DFT results

| Compound | Space group | Method | Result |
|---|---|---|---|
| Ir | - | GFN1-xTB (tight binding) | unit-cell volume (4 atoms) 60.97 Å³ |
| ordered SnS1.2Te0.8 | No. 156 | r2SCAN+D3(BJ) | cell volume V (15 atoms) 398.5 Å³; volume per atom 26.57 Å³ |
| AlCoPtZn | No. 216 | DFT-r2SCAN | volume of the conventional unit cell 210.4 Å³; number of atoms in the cell 16 |
| Ga2B3P5 | Imm2 | PET-OMAD-S (machine-learned potential) | volume of the conventional unit cell 289.0 Å³; number of formula units Z 2; volume per atom 14.45 Å³ |
| HgPb2S4Sn | No. 10 | DFT-r2SCAN | cell volume V (8 atoms) 197.1 Å³; volume per atom 24.64 Å³ |
| Ca2OP2Sr2 | No. 139 | DFT-r2SCAN | conventional cell volume (14 atoms) 345.1 Å³ |
| CaCl5Cs2Li | No. 36 | r2SCAN+rVV10 | volume of the unit cell (36 atoms) 1120 Å³ |
| Nb2Fe3Mo | R-3m | SevenNet-0 (machine-learned potential) | unit cell volume (hexagonal axes, Z = 3) 256.0 Å³ |
| LiCuMg5NiO8 | Immm | r2SCAN+U | unit cell volume 291.2 Å³; number of formula units Z 2; volume per atom 9.100 Å³ |
| CoZnSb | F-43m | DFT-r2SCAN | unit cell volume 199.7 Å³; number of atoms in the cell 12 |
| O3VZn | No. 107 | DFT-r2SCAN | unit cell volume (Z = 2) 139.1 Å³; volume per atom 13.91 Å³ |
| HfMoSi2C4 | P3m1 | DFT-PBEsol | unit cell volume 97.61 Å³; number of formula units Z 1 |
| Br6Cs2MnTl | No. 225 | r2SCAN+U+rVV10 | cell volume 1374 Å³; number of atoms in the cell 40 |
| Mg5Y | C2/m | DFT-r2SCAN | unit cell volume (Z = 2) 293.2 Å³; volume per atom 24.43 Å³ |
| B2 MoW | - | DFT (LDA) | cell volume V 30.35 Å³; number of formula units Z 1 |
| F4Fe2O | No. 51 | r2SCAN+U | conventional cell volume (Z = 2) 168.0 Å³ |
| Sn2W | No. 180 | DFT-r2SCAN | unit cell volume 174.9 Å³; number of formula units Z 3; volume per atom 19.43 Å³ |
| Ba2ZrTiO6 | Fm-3m | SevenNet-l3i5+D3(BJ) (machine-learned potential) | cell volume V (40 atoms) 557.8 Å³ |
| YZrN2 | R-3m | DFT-PBEsol | cell volume V (hexagonal axes, Z = 3) 154.2 Å³ |
| InPS4 | No. 82 | HSE06+D3 | unit cell volume (Z = 2) 277.1 Å³; volume per atom 23.09 Å³ |
| BaF6Si | No. 186 | DFT-r2SCAN | cell volume V (Z = 2) 236.0 Å³ |
| Be3ZnS3Te | R3m | DFT-HSE06 | unit cell volume (hexagonal axes, Z = 3) 421.5 Å³; volume per atom 17.56 Å³ |
| Ru3TaW | No. 63 | MS-PBEl | cell volume (20 atoms) 303.8 Å³ |
| K2O3SY2 | No. 6 | MACE-MPA-0 (machine-learned potential) | unit cell volume (Z = 1) 154.3 Å³ |